First-principles data

According to r2SCAN+rVV10, NaTlReBr6 (space group P-31c) has an n-type DOS effective mass of 5.1 mₑ, an effective density of states in the conduction band at room temperature of 2.9e+20 cm^-3, an energy of the next same-spin conduction band above the lowest conduction band of 0.00 eV, a hole eff. mass of 2.7 mₑ, a density of states effective mass of holes of 3.4 mₑ and an effective density of states at the valence band edge at room temperature of 1.6e+20 cm^-3.

At the r2SCAN+rVV10 level, MnC12N4H8Se2Cl2 (space group P-1) shows an n-type DOS effective mass of 7.2 mₑ, an effective density of states in the conduction band at room temperature of 4.8e+20 cm^-3, an energy of the next same-spin conduction band above the lowest conduction band of 0.02 eV, a hole eff. mass of 7.5 mₑ, a density of states effective mass of holes of 12 mₑ and an effective density of states at the valence band edge at room temperature of 1e+21 cm^-3.

According to r2SCAN+rVV10, AuPCl4 (space group P21/c) has an n-type DOS effective mass of 1.3 mₑ, an effective density of states in the conduction band at room temperature of 3.9e+19 cm^-3, a spacing of the two lowest CBs of 0.00 eV, a hole eff. mass of 0.81 mₑ, a density of states effective mass of holes of 1.9 mₑ and an effective density of states at the valence band edge at room temperature of 6.7e+19 cm^-3.

According to r2SCAN+U+rVV10, Cs2WBr4F2 (space group I4/mmm) has an n-type DOS effective mass of 15 mₑ, an effective density of states in the conduction band at room temperature of 1.4e+21 cm^-3, a spacing of the two lowest CBs of 0.00 eV, a hole eff. mass of 2.4 mₑ, a density of states effective mass of holes of 5.4 mₑ and an effective density of states at the valence band edge at room temperature of 3.1e+20 cm^-3.

According to r2SCAN meta-GGA, GeS2 (space group I-42d) has an n-type DOS effective mass of 2.3 mₑ, an effective density of states in the conduction band at room temperature of 8.5e+19 cm^-3, a spacing of the two lowest CBs of 0.00 eV, a hole eff. mass of 1.4 mₑ, a density of states effective mass of holes of 1.9 mₑ and an effective density of states at the valence band edge at room temperature of 6.7e+19 cm^-3.

At the r2SCAN meta-GGA level, Rb2TlPaF8 (space group I-4m2) shows an n-type DOS effective mass of 49 mₑ, an effective density of states in the conduction band at room temperature of 8.7e+21 cm^-3, a spacing of the two lowest CBs of 0.00 eV, a hole eff. mass of 4.2 mₑ, a density of states effective mass of holes of 6.8 mₑ and an effective density of states at the valence band edge at room temperature of 4.4e+20 cm^-3.

According to r2SCAN+rVV10, Ba3Sb2S7 (space group C2/c) has an n-type DOS effective mass of 2.3 mₑ, an effective density of states in the conduction band at room temperature of 8.6e+19 cm^-3, a spacing of the two lowest CBs of 0.00 eV, a hole eff. mass of 3.6 mₑ, a density of states effective mass of holes of 6.6 mₑ and an effective density of states at the valence band edge at room temperature of 4.2e+20 cm^-3.

According to r2SCAN meta-GGA, Ba2Sc2O5 (space group Ima2) has an n-type DOS effective mass of 0.79 mₑ, an effective density of states in the conduction band at room temperature of 1.8e+19 cm^-3, a spacing of the two lowest CBs of 0.93 eV, a hole eff. mass of 1.3 mₑ, a density of states effective mass of holes of 2.2 mₑ and an effective density of states at the valence band edge at room temperature of 8.2e+19 cm^-3.

According to r2SCAN+rVV10, AcTeCl (space group Pnma) has an n-type DOS effective mass of 0.44 mₑ, an effective density of states in the conduction band at room temperature of 7.3e+18 cm^-3, a spacing of the two lowest CBs of 0.97 eV, a hole eff. mass of 1.1 mₑ, a density of states effective mass of holes of 1.3 mₑ and an effective density of states at the valence band edge at room temperature of 3.9e+19 cm^-3.

At the r2SCAN meta-GGA level, PbHfSi2O7 (space group C2) shows an n-type DOS effective mass of 1.3 mₑ, an effective density of states in the conduction band at room temperature of 3.8e+19 cm^-3, a spacing of the two lowest CBs of 1.18 eV, a hole eff. mass of 2.3 mₑ, a density of states effective mass of holes of 4.5 mₑ and an effective density of states at the valence band edge at room temperature of 2.4e+20 cm^-3.

At the r2SCAN+rVV10 level, Cs2ReI5Br (space group I4mm) shows an n-type DOS effective mass of 2.2 mₑ, an effective density of states in the conduction band at room temperature of 8e+19 cm^-3, an energy of the next same-spin conduction band above the lowest conduction band of 0.10 eV, a hole eff. mass of 0.97 mₑ, a density of states effective mass of holes of 1.9 mₑ and an effective density of states at the valence band edge at room temperature of 6.8e+19 cm^-3.

According to r2SCAN meta-GGA, Li2TaNbO4 (space group P-6m2) has an n-type DOS effective mass of 6.3 mₑ, an effective density of states in the conduction band at room temperature of 4e+20 cm^-3, a spacing of the two lowest CBs of 0.00 eV, a hole eff. mass of 0.86 mₑ, a density of states effective mass of holes of 0.93 mₑ and an effective density of states at the valence band edge at room temperature of 2.3e+19 cm^-3.